Computed values

compound; space group; theory; nearest neighbours (Ag–I) [Å]; nearest neighbours (I–I) [Å]
triclinic AgI4; P1, #1; r2SCAN+rVV10; 2.77; 2.85